Computed values

We ran r2SCAN+U on orthorhombic MnSO4 [#63] and found that its conventional cell volume is 291.4 Å³ and its number of atoms in the cell is 24.

When orthorhombic Cr3ZnB [#63] is calculated with r2SCAN, the conventional cell volume (Z = 4) is 245.6 Å³.